Calculated properties

| Formula | Space group | Theory | Cell volume [Å³] | Number of atoms in the cell |
|---|---|---|---|---|
| BaCoSi2 | Pmmn | DFT-r2SCAN | 161.8 | 8 |